NaOCN (Cm) / r²SCAN / r2SCAN-calculated ε_inf 2.17
NbO₅P (Cc) / r²SCAN / r2SCAN-calculated ε_inf 3.68
Sr3Al2P4 (C2/c) / r²SCAN / r2SCAN-calculated ε_inf 7.31
ZnCN₂ (I4̄2d) / r²SCAN / r2SCAN-calculated ε_inf 3.50
Ag2SnSeS2 (Cmc21) / r²SCAN / r2SCAN-calculated ε_inf 8.53
In₂Zn₅S₈ (I4̄m2) / r²SCAN / r2SCAN-calculated ε_inf 5.56
AlCu₃GeS₅ (P1) / r²SCAN / r2SCAN-calculated ε_inf 8.79
cubic ZrBaO₃ (Pm3̄m) / r²SCAN / r2SCAN-calculated ε_inf 4.48; vs experimental value: electronic permittivity 4
beta-tridymite SiO₂ / r²SCAN / r2SCAN-calculated ε_inf 2.01; vs experimental value: SiO2 (α-quartz, P3121): electronic permittivity 2.4
GaKH₃ (P2₁/c) / r²SCAN / r2SCAN-calculated ε_inf 2.97
InMgBaLiSe₄ (I4̄) / r²SCAN / r2SCAN-calculated ε_inf 5.25
Al₈BeZn₃O₁₆ (P6₃mc) / r²SCAN / r2SCAN-calculated ε_inf 3.17
InB₃O₆ (C2) / r²SCAN / r2SCAN-calculated ε_inf 2.66
Be₂ZnTe₃ (Cc) / r²SCAN / r2SCAN-calculated ε_inf 7.22
Si₂BP (I4̄2d) / r²SCAN / r2SCAN-calculated ε_inf 10.32
MoNS (R3̄m) / r²SCAN / r2SCAN-calculated ε_inf 12.95
TiTl₂O₃ (Pnma) / r²SCAN / r2SCAN-calculated ε_inf 5.13
Nb₂CdBa₃O₉ (P3̄m1) / r²SCAN / r2SCAN-calculated ε_inf 4.62